Calculations on PtPdTe2O6 (#2) with DFT (LDA) yield a volume of 14.3 A^3/atom.
With DFT-r2SCAN, we obtain for Pt2Y6C (#14) a Vzz(C) of -0.39 ×10²¹ V/m² and a ηQ(C) of 0.55.
Calculations on interstitial hydrogen impurity at the interface between Pd(001) and GaAs(001) (1.56 × 10¹⁴ atoms per square centimeter) with DFT-r2SCAN (remark: an idealized interface; this method failed its lab check on Si and Ge) yield an energy difference, bulk interstitial in GaAs minus principal interface site of 2.17 eV, a ΔE (interface interstitial minus main interface site) of 0.00 eV and an interstitial energy in the palladium interior with respect to the main interface site of 0.18 eV.
With DFT-r2SCAN, we obtain for TaNi4Al5 (P4/mmm) a K0 of 176 GPa.
With r2SCAN+rVV10, we obtain for the C2/m CuAl (001)/Cmce CoGe2 (111) interface a work of separation of 2.98 J/m2, a closest atomic contact across the interface of 2.45 Å and a contact potential difference (CPD) of -0.20 eV.
With DFT-r2SCAN, we obtain for IrCrSrO6 (#149) an average spin moment per Cr atom including induced moments of 1.59 μB and an average spin moment per Ir atom including induced moments of 2.3 μB.
Calculations on CdCN2 (#166) ([0001], [11-20] shear strain component = +4.5%) with DD-r2SCANH yield a theoretical band gap of 4.33 eV.
With r2SCAN with HSE06 band edges, we obtain for O vacancy in Ca4Ta2O9 (P21/c) (site 4e at 0.2 0.7 0.63, in the growth that favours it most) a ΔEf(q = +2) with the Fermi energy at the VBM of -6.27 eV, a ΔEf(q = +1) with the Fermi energy at the VBM of -2.51 eV, a ΔEf(q = 0) with the Fermi energy at the VBM of 1.98 eV and a ΔEf(q = -1) with the Fermi energy at the VBM of 7.20 eV.